DFT results

We ran r2SCAN on RbSm2CuSe4 (Cmcm) (remark: 4f moments left out) and found that its net moment is 0.00 μB/atom.

We ran r2SCAN+rVV10 on Cs3(NO3)I2 (P321, No. 150) and found that its net moment is 0.00 μB/atom.

When rock-salt CaTe (Fm-3m, No. 225) is calculated with r2SCAN+rVV10, the net moment is 0.00 μB/atom.

When AcPaO4 (I41/amd) is calculated with r2SCAN, the net moment is 0.00 μB/atom.

When Ag2CuRu (P3m1, No. 156) (lattice fixed to that of Ag2CuAl) is calculated with rev-vdW-DF2 (remark: doubtful), the net moment is 0.17 μB/atom.

We ran r2SCAN+rVV10 on PbLa3Se3 (C2, No. 5) and found that its net moment is 0.00 μB/atom.

When ZrRuN (P4/nmm, No. 129) (lattice fixed to that of ZrWN) is calculated with PBE, the net moment is 0.16 μB/atom.

We ran HSE06 on CsCuMoO4 (F-43m, No. 216) and found that its net moment is 0.00 μB/atom.

When Sc2Mo (I4/mmm, No. 139) is calculated with r2SCAN, the net moment is 0.00 μB/atom.

When garnet-type Mn3Al2Ge3O12 is calculated with r2SCAN+U, the net moment is 0.00 μB/atom.

We ran rev-vdW-DF2 on NaY2TeBr5 (Pm, No. 6) and found that its net moment is 0.00 μB/atom.

We ran r2SCAN+rVV10 on NaSbS2 (C2, No. 5) and found that its net moment is 0.00 μB/atom.

When BaHAt (P4/nmm, No. 129) is calculated with r2SCAN+rVV10, the net moment is 0.00 μB/atom.

We ran r2SCAN on YBeB4 (Cmmm, No. 65) and found that its net moment is 0.00 μB/atom.

We ran HSE06 on RaAc2O4 (Fd-3m, No. 227) and found that its net moment is 0.00 μB/atom.

When NaPbAs (P63mc) is calculated with r2SCAN, the net moment is 0.00 μB/atom.

We ran r2SCAN on TmMn6Ga2Sn4 (P6/mmm, No. 191) (remark: 4f moments left out) and found that its net moment is 0.00 μB/atom.

When Ag2ZnTeI2 (P3m1, No. 156) is calculated with r2SCAN+rVV10, the net moment is 0.00 μB/atom.

When CoTeO2F2 (C2/c) is calculated with PBE+U, the net moment is 0.00 μB/atom.

We ran PBE on KCr3Se3S2 (C2/m) and found that its net moment is 0.00 μB/atom.

We ran r2SCAN on KMnTe2 (I-4m2, No. 119) and found that its net moment is 1.00 μB/atom.

When Na3HS (R-3c, No. 167) is calculated with rev-vdW-DF2, the net moment is 0.00 μB/atom.

When MnNiGaSb (P3m1, No. 156) is calculated with r2SCAN+rVV10, the net moment is 0.00 μB/atom.

When RuCuGa2 (P4/mmm, No. 123) is calculated with r2SCAN, the net moment is 0.00 μB/atom.